First-principles data

At the HSE06 level, FeSb₃(PO₄)₆ [R3] shows a calculated VBM–CBM gap of 4.7 eV.